- rhombohedral Pa3Ni2 in R-3, no. 148: r2SCAN volume of the unit cell (hexagonal axes, 45 atoms) 887.4 Å³, volume per atom 19.72 Å³
- orthorhombic CaSc2O4 (calcium scandate) in Pnma, no. 62: rigid-ion Morse (force field) volume of the unit cell 331.5 Å³, number of atoms in the cell 28, volume per atom 11.84 Å³